Calculated properties

Calculations on PtSnI6 in R3 with an optimally tuned hybrid (PBE-based) yield a tuned share of exact exchange at short range of 34.8 % and a spread of the Wannier function that it's tuned on of 2.34 Å². Calculations on CsHg2Cl5 in C2/m with an optimally tuned hybrid (PBE-based) yield a tuned share of exact exchange at short range of 39.3 % and a spread of the Wannier function that it's tuned on of 1.55 Å². Calculations on Rb3LuP2 in Ibam with an optimally tuned hybrid (PBE-based) yield a tuned share of exact exchange at short range of 24.9 % and a spread of the Wannier function that it's tuned on of 3.58 Å². With an optimally tuned hybrid (PBE-based), we obtain for half-Heusler ScRhTe a tuned share of exact exchange at short range of 8.6 % and a spread of the Wannier function that it's tuned on of 5.16 Å².